DFT results

According to r²SCAN, Ti3ZnO in Pm-3m has a unit cell volume of 68.35 Å³ and a number of formula units Z of 1.
According to r²SCAN, RbLi(NO3)2 in C2/c has a volume of the conventional unit cell (40 atoms) of 571.2 Å³.
According to r²SCAN, La6Ir3Ge in P2_1/m has a unit-cell volume (Z = 2) of 590.8 Å³ and a volume per atom of 29.54 Å³.
At the SevenNet-0 (machine-learned potential) level, IrRh5Sn8 in P-1 shows a cell volume of 285.4 Å³, a number of atoms in the cell of 14 and a volume per atom of 20.39 Å³.
According to r²SCAN, MgGaF6 in Fm-3m has a unit cell volume (Z = 4) of 452.8 Å³.
According to MS2, Co2Al2Si in P-3m1 has a volume of the conventional unit cell (5 atoms) of 63.02 Å³.
According to HSEsol, Ni6CuAgIn4 in I4/mmm has a volume of the conventional unit cell (24 atoms) of 330.5 Å³ and a volume per atom of 13.77 Å³.
According to PBEsol, B2 MgAu in Pm-3m has a unit-cell volume of 34.54 Å³, a number of atoms in the cell of 2 and a volume per atom of 17.27 Å³.